When V2SiS4 (Fd-3m, cubic) is calculated with r2SCAN, the unit cell volume is 986.7 Å³, the number of formula units Z is 8 and the volume per atom is 17.62 Å³. We ran r2SCAN on Ni3Sb2 (Ibam) and found that its cell volume (Z = 4) is 314.6 Å³ and its volume per atom is 15.73 Å³. When Ti2As (P-62m) is calculated with rev-vdW-DF2, the cell volume (Z = 3) is 144.6 Å³ and the volume per atom is 16.06 Å³. We ran r2SCAN on CdSiP2 (I-42d, tetragonal) and found that its unit-cell volume (16 atoms) is 339.9 Å³ and its volume per atom is 21.24 Å³. When NaMgCuF6 (P312, trigonal) is calculated with LDA, the unit cell volume (9 atoms) is 103.4 Å³. When Ta3W6Mo2 (C2/m, monoclinic) is calculated with r2SCAN, the unit cell volume is 359.0 Å³, the number of formula units Z is 2 and the volume per atom is 16.32 Å³. We ran r2SCAN on BaCa7Cu8N8 (I-4m2) and found that its volume of the unit cell (48 atoms) is 754.6 Å³. We ran r2SCAN on Cs4Ge5Si4 (I4mm, tetragonal) and found that its cell volume V (26 atoms) is 947.7 Å³. When Mg2MnRh9 (P4/mmm, tetragonal) is calculated with r2SCAN, the unit cell volume is 168.6 Å³ and the number of formula units Z is 1. When CrPS4 (C2/m, monoclinic) is calculated with rev-vdW-DF2, the volume of the conventional unit cell is 477.0 Å³ and the number of atoms in the cell is 24. We ran MACE-MPA-0 (machine-learned potential) on Hf2Zr2S5O (Cm, monoclinic) and found that its unit cell volume is 376.3 Å³, its number of atoms in the cell is 20 and its volume per atom is 18.82 Å³. When AgAu2Zn (Cmmm) is calculated with r2SCAN, the unit cell volume is 133.0 Å³ and the number of formula units Z is 2.